Computed values

crystal & symmetry & system & method & remark & result \\
\hline
Na$_{3}$LiFe$_{4}$O$_{12}$ & R3 & - & r²SCAN & - & ρ 3.87 g/cm^3; energy relative to the most stable decomposition products 13 meV/atom; cohesion energy 4.38 eV per atom \\
La$_{6}$Ag$_{2}$C & P2$_{1}$/c & - & r²SCAN & - & resistivity–mean free path product along the worst axis 39.5 ×10⁻¹⁶ Ω m² \\
MgS(100) (Fm$\bar{3}$m) with a SrPd$_{2}$(100) (Fd$\bar{3}$m) overlayer & - & - & r2SCAN+rVV10 & this method failed a lab check: work of separation & W$_{sep}$ 1.05 J/m^2 \\
Dy$_{5}$Tl$_{3}$ & I4/mcm & - & r²SCAN & - & ratio of absorption cross-section to particle volume for a small sphere suspended in water at wavelengths of 400 to 700 nm 21 μm²/μm³; ratio of absorption cross-section to particle volume for a small sphere suspended in water at wavelengths of 700 to 1350 nm 5.8 μm²/μm³ \\
Sr$_{2}$MgBiSb & Cmc2$_{1}$ & $\mathrm{V_{Bi}}$ defect & r2SCAN+rVV10 with HSE06 band edges & - & charge-state transition level (+2/+1) referenced to the VBM 0.09 eV; charge-state transition level (+2/+1) under the CBM 1.08 eV; charge-state transition level (+1/0) referenced to the VBM 0.98 eV; charge-state transition level (+1/0) under the CBM 0.20 eV \\
Hf3MoC4 & I4/mmm & - & PET-OMAD-S (machine-learned potential) & - & Hill shear modulus 155.9 GPa; VRH Young's modulus 386.6 GPa; elastic constant C$_{11}$ 544.5 GPa; elastic constant C$_{12}$ 105.6 GPa; elastic constant C$_{13}$ 96.06 GPa; elastic constant C$_{33}$ 543.3 GPa \\
La2ZnRuO6 & R-3 & - & r2SCAN and HSE06 & - & clamped-ion dielectric permittivity ε(∞) 5.32; ionic part of the relative permittivity 24.7; refraction index 2.31; linear birefringence 0.054; optical reflectivity at photon energies below E$_{g}$ 0.156; electronic polarisability 17.5 Å³ per formula unit \\
potassium tetraperoxoniobate & I$\bar{4}$2m & - & r²SCAN & - & shear modulus 19 GPa; E-modulus 48 GPa \\
C$_{8}$H$_{5}$F & P2$_{1}$/c & - & r2SCAN+rVV10 & - & E$_{f}$ 0.02 eV per atom \\
rhombohedral chromium(III) iodide & - & - & r2SCAN+SOC & - & orbital moment μ$_{L}$ of Cr for spins parallel to the c axis 0.057 μB; chromium orbital moment m$_{orb}$ for S ∥ a 0.054 μB \\
KErMo2O8 & Pbcn & - & r²SCAN & - & mean atoms-in-molecules (AIM) basin volume for K 20.6 Å3; mean atoms-in-molecules (AIM) basin volume for Er 12.2 Å3; mean atoms-in-molecules (AIM) basin volume for Mo 9.9 Å3; mean atoms-in-molecules (AIM) basin volume for O 15.6 Å3 \\
CuRh$_{5}$Sc$_{2}$B$_{2}$ & P4/mbm, no. 127 & - & r²SCAN & - & mean net atomic charge of Sc from Bader analysis 1.65 e; mean net atomic charge of Rh from Bader analysis -0.62 e; mean net atomic charge of Cu from Bader analysis 0.02 e; mean net atomic charge of B from Bader analysis -0.11 e \\